Calculated properties

YCoGe2 (No. 63) was studied in r²SCAN, where its total spin moment equals 0.00 μB per formula unit.
Within r²SCAN, Au2ZrAl (No. 225) is found to have a total magnetic moment of 0.00 μB per formula unit.
AgCrSeTe (R3m) was studied in GGA-PBE (remark: another spin order may be lower), where its magnetic moment equals 3.0 μB per formula unit.
TiNbO4 (No. 30) was studied in GGA-PBE, where its magnetic moment per formula unit equals 0.75 μB.
Within r²SCAN, Heusler Co2MnGa is found to have a magnetic moment of 4.29 μB/formula unit.
Li2BaSiTe4 (No. 121) was studied in r²SCAN, where its magnetic moment equals 0.00 μB per formula unit.
Within r²SCAN, CuPS (No. 62) is found to have a net magnetic moment per formula unit of 0.00 μB.
Within HSE, tetragonal Cu2CdGeSe4 is found to have a net magnetic moment per formula unit of 0.00 μB.